Calculations on triclinic C14H4S12 (P-1, no. 2) (-2% equibiaxial strain in (001)) with r2SCAN+D3(BJ) yield a cell length a of 6.035 Å, a unit-cell parameter b of 6.254 Å, a unit cell dimension c of 12.41 Å, a crystal density of 2.086 g cm⁻³, a mean nearest-neighbour distance of 1.436 Å and a minimum first-shell distance around H of 1.083 Å.